First-principles data

## NH₄MnF₃ [Pnma]
r2SCAN+U results
effective electron mass in the a direction: 0.51 m₀
electron effective mass along the c axis: 0.52 m₀
electron effective mass m_e* along the b direction: 0.52 m₀